Formula  Symmetry  Theory  Conventional cell volume (hexagonal axes) [Å³]  Number of formula units Z  Volume per atom [Å³]
LiCePo2  R-3m  r²SCAN+rVV10  394.3  3  32.86
H<sub>3</sub>IO  No. 160  r²SCAN+rVV10  239.8  3  15.99